Calculated properties

| compound | symmetry | functional | remark | result |
|---|---|---|---|---|
| BaPt2P | Fddd | PET-MAD-S 1.6 (machine-learned potential) | - | conventional cell volume (32 atoms) 842.6 Å³ |
| Y4MnSe7 | Cm | r2SCAN meta-GGA | - | conventional cell volume 602.6 Å³; number of atoms in the cell 24 |
| Pb2HgH6 | I4/mmm | r2SCAN meta-GGA | - | volume of the conventional unit cell 226.1 Å³; number of formula units Z 2; volume per atom 12.56 Å³ |
| Nb4Ru4CN3 | I4mm | GAM | - | volume of the conventional unit cell (24 atoms) 290.9 Å³ |
| α-BaHfP2O8 | - | DFT (PBEsol) | - | conventional cell volume (Z = 2) 353.8 Å³ |
| PtInGa | P4/nmm | HSE06 hybrid DFT | - | unit-cell volume 117.9 Å³; number of atoms in the cell 6 |
| NiCu6Al7 | P2/m | DFT (PBEsol) | - | cell volume 177.6 Å³; number of atoms in the cell 14; volume per atom 12.69 Å³ |
| Pb2MgIrO6 | C2/m | r2SCAN meta-GGA | - | unit cell volume (20 atoms) 249.4 Å³ |
| Cu5Sn | C2/m | MACE-MPA-0 (machine-learned potential) | - | volume of the unit cell 163.4 Å³; number of formula units Z 2 |
| La2CeBr6 | C2/m | r²SCAN+rVV10 | - | volume of the conventional unit cell (18 atoms) 596.0 Å³ |
| PtSiS | P2_1 | r2SCAN meta-GGA | - | cell volume V (24 atoms) 398.2 Å³ |
| BaSc2S2Se2 | Cccm | DFT (PBEsol) | - | unit cell volume (28 atoms) 808.8 Å³; volume per atom 28.89 Å³ |
| GeSi5 | P-3m1 | PET-OMat-S (machine-learned potential) | - | unit-cell volume 250.8 Å³; number of formula units Z 2 |
| IrGe | Pnma | HSE06 hybrid DFT | - | unit cell volume 122.6 Å³; number of atoms in the cell 8 |
| Sm2YCdZn4 | R-3m | PET-OMat-S (machine-learned potential) | - | conventional cell volume (hexagonal axes, 24 atoms) 538.3 Å³; volume per atom 22.43 Å³ |
| CsHg2AuCl8 | P-1 | r²SCAN+rVV10 | - | unit cell volume (12 atoms) 365.4 Å³ |
| Li2MnMo3O8 | P63mc | MACE-MPA-0 (machine-learned potential) | doubtful: it relaxed to a cell whose proportions differ from the given one's by over 8% | cell volume V (28 atoms) 350.0 Å³ |
| TiMoGe | I4/mmm | r2SCAN meta-GGA | - | unit cell volume 192.5 Å³; number of formula units Z 4 |
| ZrSi2O6 | C222 | DFT (PBE) | - | volume of the conventional unit cell (18 atoms) 314.0 Å³ |
| Be4FeGe | F-43m | LAK | - | volume of the unit cell 212.4 Å³; number of formula units Z 4 |
| Cs2TlBiSb2 | Cmcm | r²SCAN+rVV10 | - | unit cell volume 902.4 Å³; number of atoms in the cell 24 |
| InAlS2 | Pnma | DFT-LDA | - | conventional cell volume 351.9 Å³; number of formula units Z 4 |
| K4CuNi3F12 | Im-3m | r²SCAN+U | - | volume of the unit cell 518.0 Å³; number of formula units Z 2 |
| HfTiO4 | Cm | PET-OMat-S (machine-learned potential) | - | cell volume V 325.0 Å³; number of atoms in the cell 24; volume per atom 13.54 Å³ |